rhombohedral CsNa2LaI6 (cesium sodium lanthanum iodide) (R3) was studied in DFT-PBEsol, where its cell volume (hexagonal axes, 30 atoms) equals 1313 Å³.
monoclinic TaNb3As2P2 (Cm) was studied in PET-OMat-S (machine-learned potential), where its unit cell volume (16 atoms) equals 271.3 Å³.
orthorhombic YSc3BiTe3 (yttrium scandium bismuth telluride) (Amm2) was studied in DFT-PBEsol, where its unit cell volume (16 atoms) equals 413.8 Å³.
monoclinic SnSi2O6 (C2) was studied in SevenNet-l3i5+D3(BJ) (machine-learned potential), where its cell volume V equals 250.3 Å³ and its number of atoms in the cell equals 18.
Rb3Ta(O2)4 (I-42m) was studied in DFT-PBEsol, where its unit cell volume (Z = 2) equals 397.2 Å³.
Within DFT-HSE06, tetragonal Mg2HfO4 (magnesium hafnium oxide) (I4/mmm) is found to have a cell volume V of 158.3 Å³ and a number of formula units Z of 2.
defect chalcopyrite mercury gallium selenide was studied in vdW-DF-cx, where its cell volume equals 355.9 Å³ and its number of atoms in the cell equals 14.
orthorhombic Cd2SeTe (Pmn21) was studied in DFT-r2SCAN, where its cell volume (8 atoms) equals 255.5 Å³.
Zn4Te3Se (Amm2) was studied in r2SCAN+D3(BJ)-ATM, where its cell volume V equals 448.9 Å³ and its number of formula units Z equals 2.
Within r2SCAN+D3(BJ), orthorhombic ReTe2 (rhenium ditelluride) (Pnma) is found to have a cell volume V of 302.9 Å³ and a number of atoms in the cell of 12.
Within DFT-r2SCAN, tetragonal FeAu3 intermetallic (I4/mmm) is found to have a unit cell volume (8 atoms) of 131.9 Å³.
monoclinic Re4Si7 (rhenium silicide) (Cm) was studied in HSEsol, where its volume of the unit cell (44 atoms) equals 588.3 Å³.
tetragonal ZrAuZn2 intermetallic (P4/mmm) was studied in DFT (LDA), where its unit cell volume equals 65.69 Å³ and its number of atoms in the cell equals 4.
Rb2Au6Pb (P-3m1) was studied in DFT-r2SCAN, where its volume of the unit cell equals 221.8 Å³, its number of formula units Z equals 1 and its volume per atom equals 24.64 Å³.
monoclinic MgBH5 (C2/c) was studied in DFT-r2SCAN, where its cell volume equals 244.5 Å³ and its number of formula units Z equals 4.
orthorhombic Rb2TiSe3 (rubidium titanium selenide) (Cmcm) was studied in DFT-PBE, where its cell volume V equals 799.7 Å³ and its number of atoms in the cell equals 24.